DFT results

With r²SCAN, we obtain for tetragonal Mo5Si3 (I4/mcm) a length of lattice vector a of 9.642 Å and a lattice parameter c of 4.894 Å. As measured, it has a = 9.642, c = 4.905 Å (W5Si3 type). Calculations on interstitial F in FOY (P21/c) with r2SCAN with HSE06 band edges (remark: further charges may be stable) yield a ZPL energy for electron capture by the 0 charge state of 5.31 eV, a relaxation energy E_rel (electron capture, initial charge 0) of 1.26 eV, an avg. phonon energy (e⁻ capture at q = 0) of 50 meV, a lower limit of the Huang-Rhys parameter for electron capture at q = 0 of 25.1, a classical ΔE_b for nonradiative electron capture at charge 0 of 3.24 eV and a free-to-bound emission peak (radiative electron capture, initial q = 0) of 4.05 eV. Calculations on C14H18Cl2HgN2 (P-4b2) with r2SCAN+rVV10 yield a C 2p orbital occupancy per atom of 2.9, a centre of gravity of the occupied C 2p states with respect to the top of the valence band of -4.98 eV, a Cl 3p orbital occupancy per atom of 5.7 and a centre of gravity of the occupied Cl 3p states with respect to the top of the valence band of -1.32 eV. Calculations on C on O's site in rutile GeO2 (P42/mnm) with HSE06 (remark: further charges may be stable) yield an E_ZPL (hole capture, initial charge -1) of 2.13 eV, a d_FC (hole capture, initial charge state -1) of 0.91 eV, an average phonon energy ⟨ħω⟩ for hole trapping at a defect of charge -1 of 76 meV, a lower bound on the Huang–Rhys factor S for hole capture in charge state -1 of 12.0, a crossing-point barrier for nonradiative multiphonon hole capture by the center in charge state -1 of 0.41 eV and an emission maximum assuming radiative hole capture by a center of charge -1 of 1.23 eV. With SevenNet-l3i5 (machine-learned potential), we obtain for Br3FHLi5 (Cm) a formation energy from the elements of -1.54 eV atom⁻¹. With r²SCAN, we obtain for LaBi2O6 (P-31m) a reflectivity (450 nm) of 18 %, a reflectivity (550 nm) of 16 %, a reflectivity (633 nm) of 13 % and a reflectivity (650 nm) of 13 %. Calculations on ErO6RuSr2 double perovskite with r²SCAN (remark: 4f levels left out; 4f moments left out) yield a rate of change of the band gap with pressure of -4.9 meV/GPa, a computed volumetric deformation potential of the energy gap of 0.76 eV, a computed volume deformation potential of the minimum direct band gap of 0.66 eV, a logarithmic volume derivative of the magnetic moment of 0.11 and a bulk modulus (K) of 155 GPa. With HSE06, we obtain for a Ba atom occupying a K lattice site in CrK3MnO8 (R3m) (crystallographic site 3a located at 0, 0, 0.19) (remark: further charges may be stable) a transition level ε(+/0) measured from the VBM of 1.08 eV and a transition level ε(+/0) measured down from the CBM of 0.97 eV. Calculations on the GeIn2Se (001) surface (I-42d) (terminated by a half layer of In over GeSe, from the bulk band edges) with r2SCAN+rVV10 yield a surface IP of 4.75 eV. With r²SCAN, we obtain for BaCuZn3 (Cmcm) a plasma frequency ω_p of 4.21 eV, a Fermi velocity v_F (rms) of 4.79 ×10⁵ m/s, a resistivity–mean free path product (ρλ) of 14.4 ×10⁻¹⁶ Ω m², an ω_p,min of 4.13 eV, a highest plasma frequency ω_p in any direction of 4.25 eV and a ρλ product along the best axis of 14.0 ×10⁻¹⁶ Ω m². Calculations on Ag4Ba2Sb3Sn (P-4m2) with r2SCAN+rVV10 yield an absorption cross section per unit volume of a small sphere in water from 400 to 700 nm of 15 μm²/μm³ and an absorption cross section per unit volume of a small sphere in water from 700 to 1350 nm of 9.3 μm²/μm³. With LC-ωPBE, we obtain for Ga2TaAsO8 (Cmmm) a computed E_g^dir of 8.652 eV. Calculations on hole transport in Na2O4U (Pbam) with HSE06 + SOC yield a Seebeck coefficient (1e+18 cm⁻³ doping, 600 K) of 736 μV/K, a Seebeck coefficient (1e+19 cm⁻³ doping, 600 K) of 538 μV/K, a Seebeck coefficient (1e+20 cm⁻³ doping, 600 K) of 341 μV/K and a Seebeck coefficient (1e+21 cm⁻³ doping, 600 K) of 156 μV/K. Calculations on La2SbSe5 (Pbam) with r2SCAN+rVV10 yield an absorption cross section per unit volume of a small sphere in water from 400 to 700 nm of 8.9 μm²/μm³ and an absorption cross section per unit volume of a small sphere in water from 700 to 1350 nm of 3.1 μm²/μm³. Calculations on Ag6S8TaV (P-4m2) with HSE06 + SOC yield a carrier concentration n = p in the undoped material at 900 K of 5.5e+15 cm⁻³. Calculations on the 193Ir Mössbauer spectrum of IrPdPt (C2/m) with r²SCAN yield a chemical isomer shift of Ir relative to iridium metal of -0.20 mm/s.